Calculated properties

BiGa2Se4 in P4/nnc / r2SCAN+rVV10, harmonic / highest phonon by r2SCAN with dispersion forces: 296 cm⁻¹ / vibrational entropy at 298 K by r2SCAN: 272.3 J/(mol K) / most imaginary phonon (negative, or 0 if there is none) by r2SCAN: 0 cm⁻¹